r2SCAN predicts that tetragonal InAu₂Zr₂ [P4/mbm] has an imaginary dielectric function ε2 (interband only) at 3 eV of 14 and an imaginary dielectric function ε2 (interband only) at 5 eV of 7.4.
r2SCAN gives monoclinic In₂Pd₂Ba [C2/m] a CIELAB lightness L* of 81, a CIELAB a* of -1, a b* of 16 and a CIELAB chroma C* of 16.
PBEsol gives cubic Cu₃Nb [Pm-3m] a V/N of 13.4 A^3/atom.
r2SCAN gives hexagonal Al₃AuRhNiHf₃ [P-6] an imaginary dielectric function ε2 (interband only) at 0.5 eV of 11, an imaginary dielectric function ε2 (interband only) at 0.75 eV of 21, an imaginary dielectric function ε2 (interband only) at 1 eV of 36, an imaginary dielectric function ε2 (interband only) at 1.25 eV of 39, an imaginary dielectric function ε2 (interband only) at 1.5 eV of 29 and an imaginary dielectric function ε2 (interband only) at 2 eV of 24.
r²SCAN+rVV10 predicts that rhombohedral Bi(01-12) on a cubic ScPt₃(110) substrate, coincidence cell 3 has a work of interfacial separation of 2.81 J/m2, a minimum distance across the interface d_min of 2.73 Å and a contact potential difference Φ(Bi) − Φ(ScPt₃) of -0.759 eV.
r²SCAN+rVV10 predicts that triclinic MoCrTe₄ [P1] has a 45 component of the elastic stiffness tensor in Voigt notation of -10.3 GPa, a 46 component of the elastic stiffness tensor in Voigt notation of 3.5 GPa and a 56 component of the elastic stiffness tensor in Voigt notation of -3.5 GPa.
r2SCAN predicts that Hf6WZn5 [Cmmm] has an electronic density of states at the Fermi level N(EF) of 0.63 per eV per atom.
r2SCAN gives triclinic AuKF₅ [P-1] an E above hull of 21 meV atom⁻¹, a crystal binding energy relative to isolated atoms of 3.03 eV atom⁻¹, a mass per unit volume of 4.77 g/cm3 and a formation enthalpy with spin-orbit coupling of -1.819 eV atom⁻¹.
HISS predicts that the (11-20) surface of Sc3S2 [R-3m] (7.1 Å film) has a work function Φ of 2.99 eV.
r2SCAN gives tetragonal Fe₈Mn₄Y [I4/mmm] an Y-4d N(EF) per eV per Y atom of 0.61, a Mn-3d N(EF) per eV per Mn atom of 0.62 and a Fe-3d N(EF) per eV per Fe atom of 0.66.
r²SCAN + SOC predicts that Ag2MgGeTe4 [I-42m] (remark: The undoped crystal's own electrons and holes change the coefficient by 10 μV/K or more up to 10¹⁸ per cm³ at 300 K, up to 10¹⁹ at 600 K and up to 10²⁰ at 900 K, and the second set's often at heavier doping and lower temperature too. Those values, of which some even have their sign reversed, hang on the gap, and on giving electrons and holes the same relaxation time. r2SCAN usually makes a gap too narrow. HSE06 gives these bands a gap of 0.60 eV) has a 300 K thermoelectric power (TEP) without doping of -235 μV/K, a 600 K thermoelectric power (TEP) without doping of -103 μV/K and a 900 K thermoelectric power (TEP) without doping of -36 μV/K.
r2SCAN predicts that tetragonal CrMo₅Si₂ [P-4m2] has a magnetisation μ0M of 0.073 T and a spin polarisation P(EF) of 6 %.